Calculated properties

Ca3ZnCoO6 (space group R-3c), double counting: following, kelvin: 600 / PBEsol+DMFT at 600 K, paramagnetic / gap of the paramagnet by DMFT: 0.6 eV / paramagnet's largest lasting local moment along one axis by DMFT: 1.00 μB / largest instantaneous local moment along one axis by DMFT: 1.54 μB